lithium oxide (Pn-3m) by PBE+D3 → conventional cell volume 69.18 Å³, number of atoms in the cell 6, volume per atom 11.53 Å³
ScAlCO (R-3m) by optB86b-vdW → unit-cell volume (hexagonal axes, Z = 6) 279.1 Å³
rock-salt GeSe (Fm-3m) by DFT-r2SCAN → volume of the conventional unit cell 177.4 Å³, number of formula units Z 4
Pd3FeAg2 (P4/mmm) by HSEsol → unit cell volume 90.21 Å³, number of formula units Z 1
Ta5Mo (Cmmm) by DFT-HSE06 → cell volume V 210.9 Å³, number of formula units Z 2
ordered ZnS0.5Se0.5 (P-4m2) by DFT-r2SCAN → unit-cell volume (8 atoms) 168.8 Å³, volume per atom 21.10 Å³
simple cubic antimony by DFT-PBEsol → cell volume V (1 atom) 28.75 Å³
ZnHgSSe (Cc) by r2SCANh → volume of the conventional unit cell 384.7 Å³, number of formula units Z 4
Sc3HfN4 (Cmmm) by DFT-r2SCAN → unit cell volume (16 atoms) 182.4 Å³
NbPd6Sn (P4/mmm) by DFT-r2SCAN → volume of the conventional unit cell (Z = 1) 125.4 Å³, volume per atom 15.67 Å³
Ba2TiPbO6 (P4/mmm) by SCAN → unit-cell volume 141.5 Å³, number of atoms in the cell 10, volume per atom 14.15 Å³
B20 manganese monosilicide (P2_13) by DFT-r2SCAN → volume of the conventional unit cell (Z = 4) 94.64 Å³
ScInGaN3 (P3m1) by DFT-PBEsol → volume of the conventional unit cell 66.11 Å³, number of formula units Z 1, volume per atom 11.02 Å³
MoRu2Si (P4/mmm) by PET-OMat-S (machine-learned potential) → cell volume (Z = 1) 54.65 Å³, volume per atom 13.66 Å³
La7O5F11 (C2) by DFT-PBEsol → conventional cell volume 686.4 Å³, number of formula units Z 2
NaIrSe2 (R-3m) by DFT-r2SCAN → volume of the conventional unit cell (hexagonal axes) 246.0 Å³, number of atoms in the cell 12
Mg6SnAs (Amm2) by PET-OMat-S (machine-learned potential) → unit cell volume (Z = 2) 360.1 Å³
BiNbSb2O10 (Pm) by DFT-PBEsol → unit cell volume 198.3 Å³, number of formula units Z 1
antiperovskite Mg3NAs (Pm-3m) by PET-OMAD-S (machine-learned potential) → unit cell volume 74.48 Å³, number of formula units Z 1, volume per atom 14.90 Å³
CoNb3Se8 (P-6m2) by r2SCAN+rVV10 → cell volume 254.6 Å³, number of atoms in the cell 12, volume per atom 21.22 Å³
Cu3BiSe4 (C2/m) by PET-OMAD-S (machine-learned potential) → volume of the conventional unit cell 315.1 Å³, number of atoms in the cell 16, volume per atom 19.69 Å³
Ca2InPN4 (Pmn2_1) by DFT-r2SCAN → unit cell volume (Z = 2) 229.0 Å³, volume per atom 14.31 Å³
V (Im-3m) by DFT (LDA) → conventional cell volume (2 atoms) 25.05 Å³
AgCo (P3m1) by MACE-MPA-0 (machine-learned potential) → volume of the unit cell 59.03 Å³, number of atoms in the cell 4, volume per atom 14.76 Å³
Ta2NbRe4 (C2/m) by DFT-PBEsol → unit cell volume (14 atoms) 220.3 Å³
WTaS4 (P-3m1) by rVV10 → unit-cell volume (Z = 2) 232.0 Å³
SrAg3In4 (P4/mmm) by DFT-r2SCAN → cell volume 198.9 Å³, number of formula units Z 1
Cs2KAuF6 (Fm-3m) by DFT-PBEsol → unit cell volume (40 atoms) 788.9 Å³
TaPd5 (C2/m) by DFT-r2SCAN → volume of the conventional unit cell 181.5 Å³, number of formula units Z 2
Ca2NiCu (R3m) by r2SCAN+rVV10 → unit cell volume (hexagonal axes, Z = 3) 303.0 Å³
rock-salt ZnO (Fm-3m) by PET-OMat-S (machine-learned potential) → unit-cell volume (8 atoms) 81.78 Å³
Rb(HF)F·H2O (Pc) by r2SCAN+rVV10 → conventional cell volume (Z = 2) 160.0 Å³